DFT results

Q: What does r2SCAN+D3(BJ) give for trigonal AlInWO6 (P312)?
A: The ⟨ε$_{∞}$⟩ is 5.246, the long-wavelength refractive index n$_{∞}$ averaged over polarisation directions is 2.290 and the n$_{e}$ − n$_{o}$ is 0.145.